{"compound": "tetragonal Sr2CaPt4In3", "space_group": "P-4m2, tetragonal", "method": "r²SCAN", "(ρλ)_max (worst transport axis) [×10⁻¹⁶ Ω m²]": 21.3}
{"compound": "KNiIO6", "space_group": "P312", "method": "r²SCAN", "magnitude of the Ni quadrupole coupling constant [MHz]": 5.89, "maximum nickel nuclear quadrupole resonance (NQR) frequency [MHz]": 2.95, "principal component of the electric field gradient at the iodine site [×10²¹ V/m²]": 3.79, "η of the EFG at I": 0.00, "magnitude of the I quadrupole coupling constant [MHz]": 63.1, "maximum iodine nuclear quadrupole resonance (NQR) frequency [MHz]": 18.9}
{"compound": "rhombohedral Li2TaNbO6", "space_group": "R3, rhombohedral", "system": "O-site F (F_O), site multiplicity 9, Wyckoff letter b, coordinates 0.05, 0.34, 0.78", "method": "r2SCAN with HSE06 band edges", "remark": "further charges may be stable", "ε(+/0) − E_v [eV]": 4.32}
{"compound": "SrCa2Ga2", "space_group": "P4/mbm", "system": "neutral Ca-on-Sr antisite, 30-atom cell", "method": "PBEsol", "density of electronic states g(E) within roughly 0.4 eV on either side of the Fermi level [states/eV per atom]": 0.816}
{"compound": "orthorhombic Mg5TiPd6", "space_group": "Cmmm, orthorhombic", "method": "r²SCAN", "stiffness coefficient c44 [GPa]": 60.1, "stiffness coefficient c55 [GPa]": 58.6, "stiffness coefficient c66 [GPa]": 9.2}
{"compound": "cubic BaHg", "space_group": "Pm-3m, cubic", "method": "r²SCAN", "distance between the nearest barium and mercury atoms [angstrom]": 3.61}
{"compound": "tetragonal BeP2", "space_group": "P4_12_12, tetragonal", "method": "r2SCAN shifted to the HSE06 gap", "refractive index extrapolated to infinite wavelength": 2.86, "ε_inf": 8.20, "index of refraction at 589 nm": 3.09, "optical anisotropy Δn in the long-wavelength limit": 0.061, "birefringence value (Δn) at λ = 589 nm": 0.081, "photon energy at which the direct absorption coefficient reaches 1 μm⁻¹ [eV]": 2.67}
{"compound": "MgAl2TiO6", "space_group": "R3", "system": "Mg vacancy", "method": "r2SCAN with HSE06 band edges", "ZPL energy for electron capture by the -1 charge state [eV]": 3.30, "relaxation energy for electron capture in charge state -1 [eV]": 1.32, "mean phonon energy ħω for electron capture at q = -1 [meV]": 73, "lower-bound estimate of the Huang–Rhys parameter S for electron trapping in charge state -1": 17.9, "classical ΔE_b for nonradiative electron capture at charge -1 [eV]": 0.75, "emission peak energy for radiative electron capture in charge state -1 [eV]": 1.99}
{"compound": "monoclinic Rh4Ir2Pt3", "space_group": "C2/m, monoclinic", "method": "r²SCAN", "stiffness coefficient c46 [GPa]": 0.6}
{"compound": "Cs5SnBiP2", "space_group": "P21/c", "method": "r2SCAN+rVV10", "magnetic moment [μB/atom]": 0.00}
{"compound": "rhombohedral Tl8USe6", "space_group": "R-3, rhombohedral", "method": "r2SCAN+rVV10", "principal component of the electric field gradient at the selenium site [×10²¹ V/m²]": 6.95, "η of the EFG at Se": 0.92}
{"compound": "Sc2ZrRu5Si2", "space_group": "P4/mbm", "method": "r²SCAN", "reflectance at a wavelength of 450 nm [%]": 51, "reflectance at a wavelength of 550 nm [%]": 49, "reflectance at a wavelength of 633 nm [%]": 47, "reflectance at a wavelength of 650 nm [%]": 47}
{"compound": "trigonal BaAlSiH", "space_group": "P3m1, trigonal", "method": "r²SCAN", "Ba RMS displacement per axis at 298 K [angstrom]": 0.093, "Al RMS displacement per axis at 298 K [angstrom]": 0.088, "Si RMS displacement per axis at 298 K [angstrom]": 0.092, "H RMS displacement per axis at 298 K [angstrom]": 0.149}
{"compound": "tetragonal Ba2LaZn2TaO8", "space_group": "P4/mmm, tetragonal", "system": "mobile holes (h⁺)", "method": "HSE06 + spin-orbit coupling", "thermopower S with 1e+18 carriers/cm³ at room temperature [uV/K]": 522, "thermopower S with 1e+19 carriers/cm³ at room temperature [uV/K]": 324, "thermopower S with 1e+20 carriers/cm³ at room temperature [uV/K]": 143, "thermopower S with 1e+21 carriers/cm³ at room temperature [uV/K]": 28}
{"compound": "monoclinic C13H8BrNOS", "space_group": "P2_1, monoclinic", "method": "r2SCAN+rVV10", "m*_DOS (electrons) [mₑ]": 12, "conduction band effective density of states N_c at room temperature [cm⁻³]": 1.1e+21, "energy separation to the next conduction band [eV]": 0.00, "hole effective mass m_p* [mₑ]": 9.4, "valence band DOS mass [mₑ]": 10, "valence band effective density of states N_v at room temperature [cm⁻³]": 8.3e+20}
{"compound": "monoclinic Ga6GeTe10", "space_group": "C2, monoclinic", "method": "HSE06", "calculated direct gap E_g^dir [eV]": 1.53, "bandgap calculated with spin–orbit coupling (SOC) [eV]": 1.24, "calculated minimum direct band gap with spin-orbit coupling [eV]": 1.36}
{"compound": "orthorhombic ordered Cd0.75Zn0.25O", "space_group": "Cmmm, orthorhombic", "method": "BLYP+D3", "isotropic shear modulus μ (Hill approximation) [GPa]": 37.37, "Hill-averaged Young's modulus [GPa]": 99.05, "Poisson's ratio (Voigt–Reuss–Hill average)": 0.325, "speed of sound (longitudinal, polycrystalline) [km s⁻¹]": 4.427, "polycrystalline transverse sound velocity [km s⁻¹]": 2.253, "Debye temperature from elastic constants [K]": 318.4}
{"compound": "monoclinic Bi2Hg3S2Cl8", "space_group": "C2/m, monoclinic", "method": "r2SCAN and r2SCAN+rVV10", "ε_inf": 4.72, "ionic dielectric constant": 11.2, "refractive index": 2.17, "n_max − n_min": 0.169, "sub-bandgap reflectance": 0.136, "electronic polarizability α_e [Å³ per formula unit]": 52.5}
{"compound": "orthorhombic Y2ThSi4", "space_group": "Immm, orthorhombic", "method": "r²SCAN", "spectral width of the hyperbolic regime [eV]": 0.00, "average imaginary part of the interband relative permittivity (800–2500 nm)": 35}
{"compound": "Cs3ReO5", "space_group": "Cmcm", "method": "r²SCAN", "number of electrons in occupied 5p states per Cs atom": 5.9, "centroid of the occupied Cs 5p PDOS (E_VBM = 0) [eV]": -7.07, "number of electrons in occupied 5d states per Re atom": 3.9, "centroid of the occupied Re 5d PDOS (E_VBM = 0) [eV]": -4.46, "number of electrons in occupied 2p states per O atom": 4.9, "centroid of the occupied O 2p PDOS (E_VBM = 0) [eV]": -1.98}
{"compound": "scheelite-type BaWO4", "space_group": "I41/a", "system": "Sm on Ba's site", "method": "r2SCAN with HSE06 band edges", "remark": "further charges may be stable", "number of unpaired spins in the +1 charge state (4f electrons not counted)": 0.00, "number of unpaired spins in the 0 charge state (4f electrons not counted)": 1}
{"compound": "monoclinic YCuTeS", "space_group": "P2_1/c, monoclinic", "system": "S vacancy defect (Vac_S), under the most favorable growth conditions for the defect", "method": "r2SCAN with HSE06 band edges", "remark": "further charges may be stable", "defect formation energy at the valence band maximum (q = +2) [eV]": 1.26, "defect formation energy at the valence band maximum (q = +1) [eV]": 1.87, "defect formation energy at the valence band maximum (q = 0) [eV]": 2.35}
{"compound": "monoclinic La4CoCu", "space_group": "P2_1/m, monoclinic", "method": "r²SCAN", "L*": 83, "colour parameter a*": -1, "b* value": 3, "CIELAB chroma": 3}
{"compound": "MgPdSn3", "space_group": "C2/m", "method": "r²SCAN", "bulk elastic modulus [GPa]": 65}
{"compound": "ZnGa4Al7", "space_group": "P-3m1", "method": "r²SCAN", "stiffness coefficient c11 [GPa]": 111, "stiffness coefficient c12 [GPa]": 67.6, "stiffness coefficient c13 [GPa]": 63.1, "stiffness coefficient c33 [GPa]": 108, "stiffness coefficient c44 [GPa]": 15.1, "stiffness coefficient c14 [GPa]": 1.1}
{"compound": "triclinic Cd3Mo(H2PO3)8·4H2O", "space_group": "P1, triclinic", "method": "r2SCAN+rVV10", "volume per atom [Å3/atom]": 10.2}
{"compound": "orthorhombic Ra2BeSb2", "space_group": "Ibam, orthorhombic", "method": "r2SCAN+rVV10", "hull distance [meV atom⁻¹]": 36, "cohesive energy of the solid [eV atom⁻¹]": 3.41, "crystal density [g/cm3]": 6.48, "formation energy per atom including spin-orbit coupling [eV atom⁻¹]": -0.844}
{"compound": "amorphous Al95Zr5 oxide", "method": "r2SCAN+rVV10", "remark": "a learned potential made the glass", "Cahill-Pohl minimum thermal conductivity at room temperature [W/m-K]": 1.4, "glass-limit thermal conductivity from Cahill's formula for T ≫ Θ_D [W/m-K]": 1.9, "longitudinal sound velocity [km s⁻¹]": 7.96, "shear sound velocity [km s⁻¹]": 4.45}
{"compound": "monoclinic LaTm3S6", "space_group": "P2_1/m, monoclinic", "method": "r²SCAN", "ratio of bulk to shear moduli (K/G)": 2.05, "longitudinal elastic wave velocity (v_l) [km s⁻¹]": 4.68, "shear-wave speed c_s [km s⁻¹]": 2.54, "Debye velocity [km s⁻¹]": 2.84, "T_D [K]": 296, "κ_ph,min [W/m-K]": 0.67}
{"compound": "monoclinic K6HF5", "space_group": "C2/m, monoclinic", "method": "r²SCAN", "principal component of the electric field gradient at the hydrogen site [×10²¹ V/m²]": 0.00}
{"compound": "Ni12CuGa3", "space_group": "P4/mmm", "method": "r²SCAN", "magnetic moment [μB/atom]": 0.31}
{"compound": "orthorhombic V12MnGa3", "space_group": "Pmmm, orthorhombic", "method": "r²SCAN", "average partial charge on vanadium by Bader partitioning [e]": 0.39, "average partial charge on manganese by Bader partitioning [e]": -1.09, "average partial charge on gallium by Bader partitioning [e]": -1.18}